Ge3Si2 [#160] by PET-OMat-S (machine-learned potential) -> volume of the unit cell (hexagonal axes) 669.7 Å³, number of formula units Z 6, volume per atom 22.32 Å³
Ge2Nb2Ta [#127] by DFT-PBEsol -> unit cell volume (10 atoms) 163.1 Å³
GaInO4Zn [#160] by DFT-PBEsol -> cell volume (hexagonal axes) 245.9 Å³, number of formula units Z 3, volume per atom 11.71 Å³
F6FeSr [#2] by r²SCAN+U -> cell volume V 100.7 Å³, number of formula units Z 1
AgZr2 [#139] by optB86b-vdW -> cell volume (Z = 2) 125.6 Å³
CdAlAsTe [Pmn21] by DFT-r2SCAN -> volume of the conventional unit cell 225.4 Å³, number of atoms in the cell 8
HgMn3Se2Te2 [#156] by PET-OMat-S (machine-learned potential) (remark: not the ground state) -> unit cell volume 239.7 Å³, number of formula units Z 1, volume per atom 29.97 Å³
Ag4Sc5Si6 [#71] by DFT-r2SCAN -> unit cell volume 528.0 Å³, number of atoms in the cell 30
Pb2SeTe2Zn [#119] by DFT-HSE06 -> unit cell volume (Z = 2) 459.7 Å³
LiB [P63/mmc] by DFT-PBE -> volume of the conventional unit cell (Z = 2) 43.20 Å³
AlCuTe2 [#33] by DFT-r2SCAN -> cell volume V (16 atoms) 438.6 Å³
Pd2Tl3 [#164] by TM -> cell volume (Z = 1) 107.9 Å³